According to r²SCAN+rVV10, GaNa2KI4 (space group #10) has a principal EFG component Vzz at the K site of -0.30 ×10²¹ V/m², a (Vxx − Vyy)/Vzz at the K site of 0.60, a K quadrupolar coupling constant CQ (absolute value) of 0.443 MHz, a highest nuclear quadrupole resonance frequency of potassium of 0.234 MHz, a principal EFG component Vzz at the Ga site of -0.30 ×10²¹ V/m² and a (Vxx − Vyy)/Vzz at the Ga site of 0.52.
At the r²SCAN+rVV10 level, Ca3MgN2 (space group C2/m) shows a principal EFG component Vzz at the Mg site of 2.41 ×10²¹ V/m², a (Vxx − Vyy)/Vzz at the Mg site of 0.10, a Mg quadrupolar coupling constant CQ (absolute value) of 11.6 MHz and a highest nuclear quadrupole resonance frequency of magnesium of 3.47 MHz.
At the r²SCAN level, SrTb2O4 (space group Pnma) shows a principal EFG component Vzz at the Sr site of 2.23 ×10²¹ V/m², a (Vxx − Vyy)/Vzz at the Sr site of 0.52, a Sr quadrupolar coupling constant CQ (absolute value) of 16.5 MHz and a highest nuclear quadrupole resonance frequency of strontium of 2.68 MHz.
According to r²SCAN, InPt2Ca8 (space group #12) has a principal EFG component Vzz at the In site of 1.13 ×10²¹ V/m², a (Vxx − Vyy)/Vzz at the In site of 0.50, an In quadrupolar coupling constant CQ (absolute value) of 21.1 MHz and a highest nuclear quadrupole resonance frequency of indium of 3.44 MHz.
According to r²SCAN, PdCoSc2 (space group #123) has a principal EFG component Vzz at the Sc site of 0.42 ×10²¹ V/m², a (Vxx − Vyy)/Vzz at the Sc site of 0.00, a Sc quadrupolar coupling constant CQ (absolute value) of 2.26 MHz, a highest nuclear quadrupole resonance frequency of scandium of 0.483 MHz, a principal EFG component Vzz at the Co site of 1.16 ×10²¹ V/m² and a (Vxx − Vyy)/Vzz at the Co site of 0.00.
At the r²SCAN level, CuRh2La2 (space group #15) shows a principal EFG component Vzz at the Cu site of -4.47 ×10²¹ V/m², a (Vxx − Vyy)/Vzz at the Cu site of 0.60, a Cu quadrupolar coupling constant CQ (absolute value) of 23.8 MHz and a highest nuclear quadrupole resonance frequency of copper of 12.6 MHz.
At the r²SCAN level, RhPd2Al3 (space group P-3m1) shows a principal EFG component Vzz at the Rh site of -0.64 ×10²¹ V/m², a (Vxx − Vyy)/Vzz at the Rh site of 0.00, a principal EFG component Vzz at the Pd site of 0.38 ×10²¹ V/m², a (Vxx − Vyy)/Vzz at the Pd site of 0.00, a Pd quadrupolar coupling constant CQ (absolute value) of 6.01 MHz and a highest nuclear quadrupole resonance frequency of palladium of 1.80 MHz.
According to r²SCAN, PdKFr2F6 (space group #139) has a principal EFG component Vzz at the Fr site of 5.61 ×10²¹ V/m², a (Vxx − Vyy)/Vzz at the Fr site of 0.00, a principal EFG component Vzz at the K site of -1.27 ×10²¹ V/m², a (Vxx − Vyy)/Vzz at the K site of 0.00, a K quadrupolar coupling constant CQ (absolute value) of 1.86 MHz and a highest nuclear quadrupole resonance frequency of potassium of 0.928 MHz.
At the r²SCAN level, IrCr3N (space group #221) shows a principal EFG component Vzz at the Cr site of -4.53 ×10²¹ V/m², a (Vxx − Vyy)/Vzz at the Cr site of 0.00, a Cr quadrupolar coupling constant CQ (absolute value) of 16.4 MHz, a highest nuclear quadrupole resonance frequency of chromium of 8.21 MHz, a principal EFG component Vzz at the N site of -1.19 ×10²¹ V/m² and a (Vxx − Vyy)/Vzz at the N site of 0.00.
At the r²SCAN+rVV10 level, Tl3NaRb4I8 (space group #166) shows a principal EFG component Vzz at the Na site of 0.07 ×10²¹ V/m², a (Vxx − Vyy)/Vzz at the Na site of 0.00, a Na quadrupolar coupling constant CQ (absolute value) of 0.177 MHz, a highest nuclear quadrupole resonance frequency of sodium of 0.088 MHz, a principal EFG component Vzz at the Tl site of 1.90 ×10²¹ V/m² and a (Vxx − Vyy)/Vzz at the Tl site of 0.69.
According to r²SCAN, ZnAuCa (space group #62) has a principal EFG component Vzz at the Ca site of 0.79 ×10²¹ V/m², a (Vxx − Vyy)/Vzz at the Ca site of 0.15, a Ca quadrupolar coupling constant CQ (absolute value) of 0.782 MHz, a highest nuclear quadrupole resonance frequency of calcium of 0.167 MHz, a principal EFG component Vzz at the Zn site of 2.76 ×10²¹ V/m² and a (Vxx − Vyy)/Vzz at the Zn site of 0.45.
At the r²SCAN level, Sn3GaAu4Ba2 (space group #115) shows a principal EFG component Vzz at the Ba site of 2.21 ×10²¹ V/m², a (Vxx − Vyy)/Vzz at the Ba site of 0.34, a Ba quadrupolar coupling constant CQ (absolute value) of 12.6 MHz, a highest nuclear quadrupole resonance frequency of barium of 6.42 MHz, a principal EFG component Vzz at the Ga site of -3.34 ×10²¹ V/m² and a (Vxx − Vyy)/Vzz at the Ga site of 0.00.
At the r²SCAN+rVV10 level, AuCsSe2S (space group #15) shows a principal EFG component Vzz at the Cs site of 3.57 ×10²¹ V/m², a (Vxx − Vyy)/Vzz at the Cs site of 0.04, a Cs quadrupolar coupling constant CQ (absolute value) of 0.296 MHz, a highest nuclear quadrupole resonance frequency of cesium of 0.063 MHz, a principal EFG component Vzz at the Se site of 51.9 ×10²¹ V/m² and a (Vxx − Vyy)/Vzz at the Se site of 0.69.
According to r²SCAN, Co2Mo (space group #63) has a principal EFG component Vzz at the Mo site of 1.45 ×10²¹ V/m², a (Vxx − Vyy)/Vzz at the Mo site of 0.15, a Mo quadrupolar coupling constant CQ (absolute value) of 0.773 MHz and a highest nuclear quadrupole resonance frequency of molybdenum of 0.231 MHz.
According to r²SCAN+U, PbMo3O14P2 (space group #11) has a principal EFG component Vzz at the Pb site of -5.44 ×10²¹ V/m² and a (Vxx − Vyy)/Vzz at the Pb site of 0.39.
According to r²SCAN, Ir5NiSc2B2 (space group #127) has a principal EFG component Vzz at the Sc site of -1.16 ×10²¹ V/m², a (Vxx − Vyy)/Vzz at the Sc site of 0.13, a Sc quadrupolar coupling constant CQ (absolute value) of 6.19 MHz, a highest nuclear quadrupole resonance frequency of scandium of 1.32 MHz, a principal EFG component Vzz at the Ni site of 3.95 ×10²¹ V/m² and a (Vxx − Vyy)/Vzz at the Ni site of 0.00.
According to r²SCAN+rVV10, Ba6AsP2Cl3 (space group C2/m) has a principal EFG component Vzz at the As site of 3.54 ×10²¹ V/m², a (Vxx − Vyy)/Vzz at the As site of 0.01, an As quadrupolar coupling constant CQ (absolute value) of 26.6 MHz, a highest nuclear quadrupole resonance frequency of arsenic of 13.3 MHz, a principal EFG component Vzz at the P site of 1.39 ×10²¹ V/m² and a (Vxx − Vyy)/Vzz at the P site of 0.01.
At the r²SCAN level, SnFeSc2C (space group #123) shows a principal EFG component Vzz at the Sn site of -7.53 ×10²¹ V/m², a (Vxx − Vyy)/Vzz at the Sn site of 0.05, a principal EFG component Vzz at the C site of -0.48 ×10²¹ V/m² and a (Vxx − Vyy)/Vzz at the C site of 0.27.
At the r²SCAN level, SrPdGaGe2 (space group I-4m2) shows a principal EFG component Vzz at the Sr site of 0.35 ×10²¹ V/m², a (Vxx − Vyy)/Vzz at the Sr site of 0.00, a Sr quadrupolar coupling constant CQ (absolute value) of 2.55 MHz, a highest nuclear quadrupole resonance frequency of strontium of 0.425 MHz, a principal EFG component Vzz at the Pd site of -3.36 ×10²¹ V/m² and a (Vxx − Vyy)/Vzz at the Pd site of 0.00.
At the r²SCAN+rVV10 level, BiBa7S5 (space group #63) shows a principal EFG component Vzz at the Bi site of -32.7 ×10²¹ V/m², a (Vxx − Vyy)/Vzz at the Bi site of 0.33, a Bi quadrupolar coupling constant CQ (absolute value) of 333 MHz and a highest nuclear quadrupole resonance frequency of bismuth of 55.1 MHz.
At the r²SCAN+rVV10 level, YSr4S5 (space group #87) shows a principal EFG component Vzz at the Sr site of 2.28 ×10²¹ V/m², a (Vxx − Vyy)/Vzz at the Sr site of 0.01, a Sr quadrupolar coupling constant CQ (absolute value) of 16.8 MHz, a highest nuclear quadrupole resonance frequency of strontium of 2.80 MHz, a principal EFG component Vzz at the Y site of 5.50 ×10²¹ V/m² and a (Vxx − Vyy)/Vzz at the Y site of 0.00.
According to r²SCAN, SrBa3Te2O9 (space group #164) has a principal EFG component Vzz at the Sr site of -0.67 ×10²¹ V/m², a (Vxx − Vyy)/Vzz at the Sr site of 0.00, a Sr quadrupolar coupling constant CQ (absolute value) of 4.93 MHz, a highest nuclear quadrupole resonance frequency of strontium of 0.821 MHz, a principal EFG component Vzz at the Te site of -16.5 ×10²¹ V/m² and a (Vxx − Vyy)/Vzz at the Te site of 0.00.
At the r²SCAN level, Na4Zn2GeSi (space group Amm2) shows a principal EFG component Vzz at the Zn site of -13.8 ×10²¹ V/m², a (Vxx − Vyy)/Vzz at the Zn site of 0.03, a Zn quadrupolar coupling constant CQ (absolute value) of 40.7 MHz, a highest nuclear quadrupole resonance frequency of zinc of 12.2 MHz, a principal EFG component Vzz at the Ge site of -1.23 ×10²¹ V/m² and a (Vxx − Vyy)/Vzz at the Ge site of 0.10.
At the r²SCAN+rVV10 level, AuLaBaSe2S (space group #63) shows a principal EFG component Vzz at the Ba site of -1.91 ×10²¹ V/m², a (Vxx − Vyy)/Vzz at the Ba site of 0.46, a Ba quadrupolar coupling constant CQ (absolute value) of 10.9 MHz, a highest nuclear quadrupole resonance frequency of barium of 5.64 MHz, a principal EFG component Vzz at the La site of 3.43 ×10²¹ V/m² and a (Vxx − Vyy)/Vzz at the La site of 0.89.
According to r²SCAN, SnAl5La12 (space group #71) has a principal EFG component Vzz at the Sn site of -7.28 ×10²¹ V/m² and a (Vxx − Vyy)/Vzz at the Sn site of 0.90.
At the r²SCAN level, Na3Cd3OsO8 (space group R-3m) shows a principal EFG component Vzz at the Na site of -0.82 ×10²¹ V/m², a (Vxx − Vyy)/Vzz at the Na site of 0.02, a Na quadrupolar coupling constant CQ (absolute value) of 2.06 MHz, a highest nuclear quadrupole resonance frequency of sodium of 1.03 MHz, a principal EFG component Vzz at the Cd site of -13.7 ×10²¹ V/m² and a (Vxx − Vyy)/Vzz at the Cd site of 0.86.
At the r²SCAN level, Ag2Ba8As (space group #8) shows a principal EFG component Vzz at the Ag site of -6.21 ×10²¹ V/m², a (Vxx − Vyy)/Vzz at the Ag site of 0.25, a principal EFG component Vzz at the As site of 5.15 ×10²¹ V/m², a (Vxx − Vyy)/Vzz at the As site of 0.31, an As quadrupolar coupling constant CQ (absolute value) of 38.7 MHz and a highest nuclear quadrupole resonance frequency of arsenic of 19.7 MHz.
According to r²SCAN, Ga2LaCa (space group #123) has a principal EFG component Vzz at the Ca site of 0.03 ×10²¹ V/m², a principal EFG component Vzz at the La site of -2.15 ×10²¹ V/m², a (Vxx − Vyy)/Vzz at the La site of 0.00, a La quadrupolar coupling constant CQ (absolute value) of 10.7 MHz, a highest nuclear quadrupole resonance frequency of lanthanum of 2.30 MHz and a principal EFG component Vzz at the Ga site of -0.32 ×10²¹ V/m².
At the r²SCAN+rVV10 level, MgCsP (space group #129) shows a principal EFG component Vzz at the Cs site of 0.52 ×10²¹ V/m², a (Vxx − Vyy)/Vzz at the Cs site of 0.00, a Cs quadrupolar coupling constant CQ (absolute value) of 0.043 MHz, a highest nuclear quadrupole resonance frequency of cesium of 0.009 MHz, a principal EFG component Vzz at the Mg site of 0.82 ×10²¹ V/m² and a (Vxx − Vyy)/Vzz at the Mg site of 0.00.
According to r²SCAN, Sr2IrCuIn4 (space group Amm2) has a principal EFG component Vzz at the Cu site of -1.41 ×10²¹ V/m², a (Vxx − Vyy)/Vzz at the Cu site of 0.36, a Cu quadrupolar coupling constant CQ (absolute value) of 7.52 MHz and a highest nuclear quadrupole resonance frequency of copper of 3.84 MHz.
At the r²SCAN+rVV10 level, Rb2HgTcCl6 (space group C2/m) shows a principal EFG component Vzz at the Rb site of 1.85 ×10²¹ V/m², a (Vxx − Vyy)/Vzz at the Rb site of 0.09, a Rb quadrupolar coupling constant CQ (absolute value) of 5.98 MHz, a highest nuclear quadrupole resonance frequency of rubidium of 2.99 MHz, a principal EFG component Vzz at the Tc site of -0.46 ×10²¹ V/m² and a (Vxx − Vyy)/Vzz at the Tc site of 0.93.
At the r²SCAN+rVV10 level, MgZnBi (space group C2/m) shows a principal EFG component Vzz at the Mg site of 1.07 ×10²¹ V/m², a (Vxx − Vyy)/Vzz at the Mg site of 0.01, a Mg quadrupolar coupling constant CQ (absolute value) of 5.16 MHz, a highest nuclear quadrupole resonance frequency of magnesium of 1.55 MHz, a principal EFG component Vzz at the Zn site of 8.82 ×10²¹ V/m² and a (Vxx − Vyy)/Vzz at the Zn site of 0.30.